Calculated properties

Calculations on Y2Os2Ge2B (C2/m) with r²SCAN yield a reflectance (450 nm) of 45 %, a reflectance (550 nm) of 41 %, a reflectance (633 nm) of 39 % and a reflectance (650 nm) of 39 %.
Calculations on LaAgGa3 (I4mm) with r²SCAN yield a reflectance (450 nm) of 56 %, a reflectance (550 nm) of 59 %, a reflectance (633 nm) of 62 % and a reflectance (650 nm) of 62 %.
With r²SCAN, we obtain for Sr2Ag4AuGa3 (P-4m2) a reflectance (450 nm) of 65 %, a reflectance (550 nm) of 72 %, a reflectance (633 nm) of 71 % and a reflectance (650 nm) of 72 %.
With r²SCAN, we obtain for Fe7Ni (Im-3m) a reflectance (450 nm) of 52 %, a reflectance (550 nm) of 56 %, a reflectance (633 nm) of 57 % and a reflectance (650 nm) of 58 %.